Within r²SCAN shifted to the HSE06 gap, CdAl2SeS3 (space group P1) is found to have a direct optical absorption onset E_onset at 1 μm⁻¹ of 3.78 eV, a theoretical onset–gap separation (E_onset − E_gap) of 0.19 eV, a direct optical absorption onset E_onset at 10 μm⁻¹ of 4.59 eV, a direct absorption coefficient at 589 nm of 0.00 per μm and a photovoltaic efficiency limit of a 0.5 μm film from direct optical transitions of 0.4 %. Within r²SCAN+rVV10, AgIn2AsSe2 (space group I-4m2) is found to have an elastic shear modulus of 16 GPa and an elastic modulus (E) of 44 GPa. melanothallite (Cu2OCl2) (at 300 kelvin) was studied in r2SCAN, where its frequency at 50% cumulative lattice thermal conductivity equals 47 cm⁻¹ and its frequency at 90% cumulative lattice thermal conductivity equals 175 cm⁻¹. AuCrSe4 (space group P2/m) was studied in HSE06, where its theoretical direct band gap equals 1.38 eV and its theoretical band gap with SOC equals 0.60 eV.